Within HSE06, Tl2PbGeS4 (space group P21/c) is found to have a computed least direct gap of 2.51 eV, a computed band gap with spin-orbit coupling of 2.12 eV and a computed least direct gap with spin-orbit coupling of 2.18 eV.